Within r2SCAN, Y5Sn3 [P63/mcm] is found to have a crystal density of 5.80 g/cc, an energy relative to the most stable decomposition products of -90 meV atom⁻¹, an energy of cohesion of 4.66 eV per atom and an electronic DOS g(E_F) of 0.51 per eV per atom.

orthorhombic RbSbTeO6 [Imma, orthorhombic] was studied in PBE, where its crystal density equals 5.21 g/cc, its energy relative to the most stable decomposition products equals -51 meV atom⁻¹ and its energy of cohesion equals 4.05 eV per atom.

In experiments on CoO2H (R-3m), the density is 4.72 g/cm³. Within PBEsol, rhombohedral CoO2H [R-3m, rhombohedral] is found to have a crystal density of 5.07 g/cc.

Within r2SCAN+U, Na3Mn2O5 [P-1] is found to have a crystal density of 4.03 g/cc and an energy relative to the most stable decomposition products of 34 meV atom⁻¹.

Within r2SCAN+U, monoclinic Ca3Hg5Fe2O10 [Cm, monoclinic] is found to have a crystal density of 7.32 g/cc and an energy relative to the most stable decomposition products of 81 meV atom⁻¹.

Experimentally, TlBr (Pm-3m) has a density of 7.56 g/cm³ (cubic, 298 K) and a cohesive energy of 2.389 eV per atom (CsCl type). CsCl-type TlBr was studied in r2SCAN+rVV10, where its crystal density equals 7.68 g/cc, its energy relative to the most stable decomposition products equals -204 meV atom⁻¹ and its energy of cohesion equals 2.87 eV per atom.

Within PBEsol, cubic CoAgAl2 [Fm-3m, cubic] is found to have a crystal density of 6.784 g/cc, a mean nearest-neighbor separation of 2.599 Å, a lattice parameter a of 6.001 Å and an Ag-site bond length averaged over the 8 nearest neighbours of 2.599 Å.

orthorhombic YTiB4 [Cmmm, orthorhombic] was studied in r2SCAN, where its crystal density equals 4.70 g/cc, its energy relative to the most stable decomposition products equals 121 meV atom⁻¹, its energy of cohesion equals 6.35 eV per atom and its electronic DOS g(E_F) equals 0.35 per eV per atom.

rhombohedral Ni3Co3O8 [R-3m, rhombohedral] was studied in r2SCAN+U, where its crystal density equals 5.86 g/cc, its energy relative to the most stable decomposition products equals 19 meV atom⁻¹ and its electronic DOS g(E_F) equals 0.27 per eV per atom.

Ac2CuTcO6 [P21/c] was studied in r2SCAN+rVV10, where its crystal density equals 9.19 g/cc, its energy relative to the most stable decomposition products equals -30 meV atom⁻¹ and its energy of cohesion equals 6.19 eV per atom.

As measured, TeO3 (amorphous, α) has a density of 5.075 g/cm³ (289 K). Within r2SCAN, orthorhombic TeO3 [Pnma, orthorhombic] is found to have a crystal density of 6.18 g/cc, an energy relative to the most stable decomposition products of 17 meV atom⁻¹ and an energy of cohesion of 3.61 eV per atom.

orthorhombic Hf3Co2Si3 [Cmcm, orthorhombic] was studied in PBE, where its crystal density equals 10.06 g/cc, its energy relative to the most stable decomposition products equals 7 meV atom⁻¹, its energy of cohesion equals 6.21 eV per atom and its electronic DOS g(E_F) equals 0.86 per eV per atom.

Within rev-vdW-DF2, orthorhombic PbBrCl [Pnma, orthorhombic] is found to have a crystal density of 6.50 g/cc and an energy relative to the most stable decomposition products of -15 meV atom⁻¹.

Within PBE, BeCdSi2P4 [I-4] is found to have a crystal density of 3.27 g/cc, an energy relative to the most stable decomposition products of 47 meV atom⁻¹ and an energy of cohesion of 3.70 eV per atom.

cubic YCoTe [F-43m, cubic] was studied in r2SCAN, where its crystal density equals 7.44 g/cc and its energy of cohesion equals 4.42 eV per atom.

Within PBEsol, Al3S2 [R32] is found to have a crystal density of 2.005 g/cc, a mean nearest-neighbor separation of 2.367 Å, a lattice parameter a of 7.452 Å, a lattice parameter c of 7.495 Å and an Al-site bond length averaged over the 8 nearest neighbours of 3.085 Å.

tetragonal Na2Au2In [P4/mbm, tetragonal] was studied in r2SCAN, where its crystal density equals 8.05 g/cc, its energy of cohesion equals 2.61 eV per atom and its electronic DOS g(E_F) equals 0.29 per eV per atom.

cubic Rb2CuCrCl6 [Fm-3m, cubic] was studied in PBE, where its crystal density equals 3.41 g/cc, its energy relative to the most stable decomposition products equals 53 meV atom⁻¹ and its energy of cohesion equals 3.13 eV per atom.

Within r2SCAN, orthorhombic Cs4CaCdO4 [P21212, orthorhombic] is found to have a crystal density of 5.10 g/cc and an energy of cohesion of 3.28 eV per atom.

Within r2SCAN+rVV10, rhombohedral Tl3AsTe3 [R3m, rhombohedral] is found to have a crystal density of 7.52 g/cc, an energy of cohesion of 2.68 eV per atom and an electronic DOS g(E_F) of 0.147 per eV per atom.

Within r2SCAN, tetragonal Sc2FeB2 [P4/nmm, tetragonal] is found to have a crystal density of 4.08 g/cc, an energy relative to the most stable decomposition products of 552 meV atom⁻¹, an energy of cohesion of 5.06 eV per atom and an electronic DOS g(E_F) of 0.61 per eV per atom.

tetragonal BaPtHgIn2 [I4mm, tetragonal] was studied in r2SCAN+rVV10, where its crystal density equals 9.71 g/cc, its energy of cohesion equals 3.51 eV per atom and its electronic DOS g(E_F) equals 0.614 per eV per atom.

Within r2SCAN+rVV10, rhombohedral RbTaBr6 [R-3, rhombohedral] is found to have a crystal density of 4.89 g/cc and an energy of cohesion of 3.58 eV per atom.

trigonal Sr2ScAsO6 [P-3m1, trigonal] was studied in r2SCAN, where its crystal density equals 5.26 g/cc, its energy relative to the most stable decomposition products equals 81 meV atom⁻¹ and its energy of cohesion equals 5.59 eV per atom.

Within PBE, tetragonal LiBeBN2 [P42/m, tetragonal] is found to have a crystal density of 1.99 g/cc, an energy relative to the most stable decomposition products of 195 meV atom⁻¹ and an energy of cohesion of 5.26 eV per atom.

LaYCu2Ge2 [P-3m1] was studied in r2SCAN, where its crystal density equals 6.75 g/cc, its energy relative to the most stable decomposition products equals -6 meV atom⁻¹, its energy of cohesion equals 4.69 eV per atom and its electronic DOS g(E_F) equals 0.25 per eV per atom.

Within r2SCAN+rVV10, hexagonal RbSrAs [P63/mmc, hexagonal] is found to have a crystal density of 4.43 g/cc, an energy relative to the most stable decomposition products of 63 meV atom⁻¹ and an energy of cohesion of 2.88 eV per atom.

Experiment gives unstrained CaF2 (CaF2 type, Fm-3m) a density of 3.18 g/cm³. Within PBEsol, CaF2 [Fm-3m] (+1% uniaxial strain along [001]) is found to have a crystal density of 3.227 g/cc, a mean nearest-neighbor separation of 2.354 Å, a smallest first-neighbour distance of calcium of 2.354 Å, a distance from calcium to the furthest atom in its first coordination sphere of 2.354 Å and an average lateral strain of -0.222 %.

Within r2SCAN, tetragonal La2TaN2 [P4/nmm, tetragonal] is found to have a crystal density of 8.66 g/cc, an energy of cohesion of 6.25 eV per atom and an electronic DOS g(E_F) of 0.51 per eV per atom.

Within r2SCAN, ZnPt(CN)4 [P-42m] is found to have a crystal density of 3.76 g/cc, an energy relative to the most stable decomposition products of 277 meV atom⁻¹ and an energy of cohesion of 5.53 eV per atom.

Within PBE, rhombohedral K4MgSb2 [R-3m, rhombohedral] is found to have a crystal density of 2.17 g/cc, an energy relative to the most stable decomposition products of 73 meV atom⁻¹ and an energy of cohesion of 1.90 eV per atom.

Within r2SCAN, rhombohedral Ba2AcNbO6 [R-3, rhombohedral] is found to have a crystal density of 6.83 g/cc, an energy relative to the most stable decomposition products of 14 meV atom⁻¹ and an energy of cohesion of 6.34 eV per atom.